Calculated properties

Formula & Space group & Theory & Resistivity–mean free path product along the worst axis [×10⁻¹⁶ Ω m²] & Spin polarization of the current [%] \\
\hline
Sr$_{2}$LaPtO$_{6}$ & P2$_{1}$/c & r2SCAN & 166 & -100 \\